Simulation summary

At the SevenNet-l3i5 (machine-learned potential) level, Mg2GaVO6 in R3 shows a bulk modulus B_0 of 149 GPa. According to HSE06 with r²SCAN's spin-orbit shift, a bilayer with WSeS on top of Sb2Te3 has a calculated bandgap of Sb2Te3 of 0.718 eV and a calculated bandgap of WSeS of 1.904 eV. At the HSE06+SOC level, n-type carriers in LuYO2(O2) in Cm shows a thermopower S with 1e+18 carriers/cm³ at 900 K of -825 uV/K, a thermopower S with 1e+19 carriers/cm³ at 900 K of -626 uV/K, a thermopower S with 1e+20 carriers/cm³ at 900 K of -428 uV/K and a thermopower S with 1e+21 carriers/cm³ at 900 K of -232 uV/K. At the r²SCAN level, LaZn3 in Cmcm shows an unscreened plasma frequency of 3.52 eV, a root-mean-square Fermi velocity of 3.33 ×10⁵ m/s, a ρλ of 14.8 ×10⁻¹⁶ Ω m², an ω_p,min of 3.18 eV, a maximum Drude plasma frequency of 3.93 eV and a resistivity scaling figure of merit ρλ for the best axis of 13.4 ×10⁻¹⁶ Ω m². At the r²SCAN level, CaY3Cu4 in R-3m shows an E_form of -0.2 eV/atom. At the r²SCAN+U level, AgZnCo2F8 in Cmmm shows a principal component of the electric field gradient at the cobalt site of -9.12 ×10²¹ V/m², a Co quadrupolar asymmetry parameter η_Q of 0.40, a magnitude of the Co quadrupole coupling constant of 92.6 MHz and a highest-frequency Co NQR line of 19.5 MHz. At the r²SCAN+U level, TlMnZrF7 in Cmcm shows a ratio of bulk to shear moduli (K/G) of 2.55, a speed of longitudinal sound waves of 4.49 km/s, a v_t of 2.28 km/s, an average speed of sound of 2.55 km/s, a Debye temperature of 307 K and a lower limit of lattice thermal conductivity of 0.82 W/mK. At the MACE-MPA-0 (machine-learned potential) level, TiRuCN in Pmm2 shows an E_form of -0.3 eV/atom. At the HSE level, Mo2B in P-31m shows a density of states within about 0.2 eV of the Fermi energy of 0.346 states/eV per atom. According to r²SCAN with HSE06 band edges, the interface between MoNi3 and N-terminated diamond (001) (remark: this method failed its lab check) has a barrier height Φ_Bn of 2.81 eV and a barrier height Φ_Bp of 2.48 eV. At the r²SCAN+U+rVV10 level, AgV2Br6 in P-31m shows a number of 4d electrons per silver atom in filled states of 9.9, a silver 4d band centre (filled states only, Fermi level at zero) of -2.91 eV, a number of 3d electrons per vanadium atom in filled states of 3.6, a vanadium 3d band centre (filled states only, Fermi level at zero) of -1.70 eV, a number of 4p electrons per bromine atom in filled states of 5.4 and a bromine 4p band centre (filled states only, Fermi level at zero) of -3.18 eV. At the r²SCAN+U level, a random alloy of ZnV1.5Cr0.5O4 in I41/a shows a ΔH_mix of 3.8 meV per atom, a symmetric Margules parameter W of 0.071 eV per shared site and a crystal density of 5.21 g/cm^3. According to r²SCAN, ordered Mg0.4Hg0.4Zn0.2S in I-4m2 has a calculated direct band gap of 1.487 eV. At the r²SCAN+rVV10 level, PaOTe in P4/nmm shows a Pa-6d N(E_F) per eV per Pa atom of 0.13, a Pa-5f N(E_F) per eV per Pa atom of 1.16, an O-2p N(E_F) per eV per O atom of 0.008, a Te-5s N(E_F) per eV per Te atom of 0.003 and a Te-5p N(E_F) per eV per Te atom of 0.070. According to GGA-PBEsol, a (100)-oriented film of Fe5Pt5Pd2 (ca. 12 Å thick, in the ordered crystal's own setting) has an a of 2.707 Å, a length of lattice vector b of 10.07 Å, an avg. NN distance r_NN of 2.559 Å and a height difference Δz between the highest and lowest atoms of 10.65 Å. According to r²SCAN, Y5Co2Ge in I4/mcm has a principal component of the electric field gradient at the cobalt site of 1.40 ×10²¹ V/m², a Co quadrupolar asymmetry parameter η_Q of 0.55, a magnitude of the Co quadrupole coupling constant of 14.2 MHz, a highest-frequency Co NQR line of 2.94 MHz, a principal component of the electric field gradient at the germanium site of 2.25 ×10²¹ V/m² and a Ge quadrupolar asymmetry parameter η_Q of 0.04. At the r²SCAN level, Ti6TaBi in Amm2 shows a ⟨V_Bader⟩(Ti) of 14.8 Å³, a ⟨V_Bader⟩(Ta) of 27.8 Å³ and a ⟨V_Bader⟩(Bi) of 29.7 Å³. At the r²SCAN level, RbIn(SeO4)2 in R-3 (remark: without LO-TO splitting) shows a highest Γ-point phonon frequency of 968 1/cm. At the r²SCAN level, the TaIr8As23 (100) surface in Pm (remark: may be polar) shows a surface energy σ of 1.2 J m⁻². According to r²SCAN, BaAg2F8 in I-4 has a second-order elastic constant C11 of 39.2 GPa, a second-order elastic constant C12 of 26.7 GPa, a second-order elastic constant C13 of 20.9 GPa, a second-order elastic constant C33 of 34.8 GPa, a second-order elastic constant C44 of 9.2 GPa and a second-order elastic constant C66 of 11.8 GPa. At the r²SCAN level, La3ZnAlS7 in P6_3 shows an E_hull of 7 meV per atom, a cohesive energy (E_coh) of 5.15 eV/atom and a crystal density of 4.35 g/cm^3. According to r²SCAN, CrNi9Cu2 in P4/mmm has a principal component of the electric field gradient at the chromium site of 1.69 ×10²¹ V/m², a Cr quadrupolar asymmetry parameter η_Q of 0.00, a magnitude of the Cr quadrupole coupling constant of 6.15 MHz, a highest-frequency Cr NQR line of 3.07 MHz, a principal component of the electric field gradient at the copper site of 0.24 ×10²¹ V/m² and a Cu quadrupolar asymmetry parameter η_Q of 0.00. At the r²SCAN+rVV10 level, C22H20F4I2N4O2 in P-1 shows an atomic volume of 10 Å^3/atom. At the PET-OMat-S (machine-learned potential) level, CsZn4Bi2As in P4/mmm shows a minimum optical phonon frequency ω_min at the Γ point (imaginary modes negative) of 31.32 1/cm.